First-principles data

| crystal | symmetry | case | method | result |
|---|---|---|---|---|
| triclinic Ag2VO2(AsO4) | P-1, No. 2 | - | r2SCAN | bulk over shear modulus 2.73; longitudinal sound speed 4.12 km/s; transverse sound speed 2.04 km/s; mean sound speed 2.29 km/s; Debye temperature 290 K; minimum lattice thermal conductivity 0.82 W/(m K) |
| orthorhombic Mn8Si | Fmm2, No. 42 | - | r2SCAN | magnetic moment 0.6 μB/atom |
| NbSiSb | P4/nmm | - | r2SCAN | field gradient Vzz (Sb) 8.92 ×10²¹ V/m²; field gradient's asymmetry (Sb) 0.00; quadrupole coupling size (Sb) 117 MHz; highest NQR line (Sb) 35.2 MHz |
| monoclinic Cs3Sm2BiTe6 | C2/m, No. 12 | - | r2SCAN+rVV10 | distance to the next valence band 0.00 eV |
| Pm-3m PrHg(110) on Pm-3m NdHg(110) | - | - | r2SCAN+rVV10 | work of separation 1.96 J/m²; shortest distance across 3.33 Å; contact potential -0.0543 eV |
| tetragonal NaBiCu2F8 | I422, No. 97 | - | r2SCAN shifted to the HSE06 gap | refractive index at 589 nm (across c) 1.59; refractive index at 589 nm (along c) 1.63 |
| orthorhombic BaSrAg3 (021) surface | Cmcm, No. 63 | terminated by Ag (out of BaAg), with Ba (out of BaAg) and Ag beneath | r2SCAN | surface energy 0.7 J/m2 |
| rhombohedral C21H15BiO6 | R3, No. 146 | - | r2SCAN+rVV10 | energy above hull 173 meV/atom; cohesive energy 5.33 eV/atom; density 2.26 g/cm³; formation energy with spin-orbit coupling -0.286 eV/atom |
| Mn3Hf2N5 | R-3m | - | r2SCAN | formation energy -1.1 eV/atom |
| orthorhombic CuNiSbS3 | P212121, No. 19 | Mg_Cu defect | r2SCAN with HSE06 band edges | transition level above valence band (+1/0) 1.41 eV; transition level below conduction band (+1/0) 0.01 eV |
| tetragonal TaRhAu2 | I-4m2, No. 119 | - | r2SCAN | states at Fermi level with spin-orbit coupling 0.52 per eV per atom |
| Pu7O12 | R-3 | - | r2SCAN | net spin moment (with spin-orbit coupling) 30.95 μB per formula unit |
| AgSnF6 | P-1 | -1.5% biaxial strain in the (001) plane | r2SCAN | density of states within about 0.2 eV of the Fermi level 0.612 states/eV per atom; energy relative to the unstrained cell 0.516 meV/atom; mean in-plane stress, positive in tension -0.391 GPa |
| tetragonal Mg4Pt15Sn | P4/mmm, No. 123 | - | r2SCAN | field gradient Vzz (Sn) 2.60 ×10²¹ V/m²; field gradient's asymmetry (Sn) 0.00 |
| tetragonal AgCd2AlO4 (100) surface | I-42m, No. 121 | 10.1 Å film | HSE06 | mean distance to the nearest neighbour 1.914 Å; distance between the film's outermost nuclei 9.444 Å; shortest distance between two atoms 1.728 Å |
| tetragonal Rb3MnH5 | I4/mcm, No. 140 | - | r2SCAN | vibrational free energy (50 K) 80 meV/atom; vibrational free energy (100 K) 75 meV/atom; vibrational free energy (200 K) 57 meV/atom; vibrational free energy (298 K) 32 meV/atom; vibrational free energy (600 K) -78 meV/atom; vibrational free energy (1000 K) -276 meV/atom |
| HfNi2As2 | P-3m1 | Cu substituting for Ni, 1 in 12 | v2-sregTM | density of states within about 0.4 eV of the Fermi level 0.574 states/eV per atom |
| Cu2YMnSe4 | I-42m | - | LDA | magnetic moment 0.5 μB/atom |
| tetragonal V3W5 | P4/mmm, No. 123 | on the lattice of Ta3W5 | r2SCAN | density of states within about 0.2 eV of the Fermi level 0.625 states/eV per atom |
| Sc6N | P-31m | - | MACE-MPA-0 (machine-learned potential) | elastic constant C44 21.74 GPa; Poisson's ratio (Hill average) 0.271; longitudinal speed of sound in a polycrystal 5.616 km/s; transverse speed of sound in a polycrystal 3.146 km/s; elastic Debye temperature 377.2 K |
| skippenite (Bi2TeSe2) | - | neutral V_Te defect, Te-rich | r2SCAN+rVV10 | unrelaxed formation energy 2.38 eV; change of net moment 0.0 μB |
| NiAl(110) on top of Nb2C(0001) | - | - | r2SCAN+rVV10 | work of separation 4.29 J/m²; work of adhesion (at most twice the metal's surface energy) 4.00 J/m²; contact angle 0 degrees; spacing 2.19 Å |
| tetragonal Zr2CuAs4 | P-4m2, No. 115 | - | HISS | volume 18 Å³/atom |
| rhombohedral hafnium dinitride (HfN2) | R-3m, No. 166 | no spin | r2SCAN | density 9.87 g/cm³; cohesive energy 6.21 eV/atom; states at Fermi level 0.036 per eV per atom |